Compound & Space group & Theory & E$_{form}$ [eV per atom] \\
\hline
AuCuIn2Te4 & I-42m & PET-OMAD-S+D3(BJ) (machine-learned potential) & -0.08 \\
PrNi12B6 & Cmc21 & DFT-r2SCAN & -0.40 \\
Bi$_{2}$SnTe$_{5}$ & C2, #5 & r²SCAN+rVV10 & -0.24 \\
Ti$_{3}$PdN & I4/mcm, #140 & DFT-r2SCAN & -1.12 \\